| compound | symmetry | case | method | calculated band gap [eV] |
|---|---|---|---|---|
| GaBP2 | P3m1, No. 156 | +2% uniaxial deformation along [1-100] | M06-SX | 1.0 |